First-principles data

Calculations on a neutral V(O) center in triclinic magnesium pyroborate (under O-rich conditions, 2i site with fractional coordinates 0.06, 0.86, 0.3) with DFT (r2SCAN) yield a unrelaxed formation energy of 7.09 eV and a change of net moment of 0.0 μB. With hybrid DFT (HSE06), we obtain for cubic PbZrO3 (Pm-3m) an onset of strong absorption (10 per μm) of 4.356 eV, a reflectance at 589 nm of 16.55 %, a refractive index at 589 nm of 2.372, an extinction coefficient at 589 nm of 0.000, a refractive index at 193 nm of 2.657 and an extinction coefficient at 193 nm of 1.192. When PbZrO3 (Pbam) is measured, the refractive index is 2.2 (at 589 nm, greatest principal value).